Calculated properties

With r2SCAN+rVV10, we obtain for Ho5PdSb2 (Pnma, orthorhombic) (remark: 4f levels left out) a DOS(E_F) (with SOC) of 0.58 per eV per atom.
Calculations on Ta6V3Co3C2 (Imm2, orthorhombic) with r2SCAN yield a DOS(E_F) (with SOC) of 0.63 per eV per atom and a binding energy per atom relative to free atoms (SOC included) of 6.69 eV/atom.